Simulation summary

MoWIrNi (No. 69) / HSE06 / electronic density of states near the Fermi level (within about 0.4 eV): 0.477 states/eV per atom / VRH shear modulus G: 147.1 GPa / modulus of elasticity (Hill average): 382.3 GPa / highest zone-center phonon frequency of the computed cell: 246.1 cm-1 / mixing energy relative to Mo2IrNi and W2IrNi in the Pmmm structure: -4.667 meV/atom / Poisson's ratio from the Hill-averaged bulk and shear moduli: 0.299
VZn5 (No. 65) / r2SCAN / volume dependence of the magnetic moment, ∂ln m/∂ln V: 2.06 / B: 99.9 GPa
B2 LaMg (No. 221) / r2SCAN0 / E_form: -0.18 eV atom⁻¹; vs observed: formation enthalpy = -24.3 kJ/mol (298 K)
CePt (Cmcm) / revTPSS / net magnetic moment μ: 0.33 μB per atom
TaMn12 (No. 42) / r2SCAN / mean Bader atomic volume of tantalum: 18.4 Å3 / mean Bader atomic volume of manganese: 13.4 Å3
Pr3Al4AmO12 (C2) / r2SCAN / absolute local spin moment on Am with SOC included and 4f moments omitted: 5.32 μ_B / total m_s (with SOC, excl. 4f): 5.83 μB per formula unit
C6H4N2O2S3 (No. 14) / r2SCAN+rVV10 / calculated min. direct gap: 3.39 eV
GaSn2Bi (No. 123) / r2SCAN+rVV10 / imaginary dielectric function ε_2 (interband only) at 0.5 eV: 201 / imaginary dielectric function ε_2 (interband only) at 0.75 eV: 76 / imaginary dielectric function ε_2 (interband only) at 1 eV: 50 / imaginary dielectric function ε_2 (interband only) at 1.25 eV: 52 / imaginary dielectric function ε_2 (interband only) at 1.5 eV: 41 / imaginary dielectric function ε_2 (interband only) at 2 eV: 23
Hf5Ge3N (No. 193) / r2SCAN / electric field gradient V_zz at Ge: 9.04 ×10²¹ V/m² / η_Q(Ge): 0.77 / Ge NQCC (absolute value): 42.8 MHz / maximum germanium nuclear quadrupole resonance (NQR) frequency: 6.78 MHz / electric field gradient V_zz at N: -1.38 ×10²¹ V/m² / η_Q(N): 0.00
SrCa2IrO5 (No. 71), 193Ir Mössbauer spectroscopy / r2SCAN / isomeric shift of iridium referred to Ir metal: -0.82 mm/s
Bi3MnFeSb3O14 (R-3m) / PET-OMat-S (machine-learned potential) (remark: not the ground state) / volume per atom: 13.4 Å³/atom
Ta4CN3 (No. 5) / r2SCAN / elastic shear modulus: 232 GPa / modulus of elasticity in tension: 568 GPa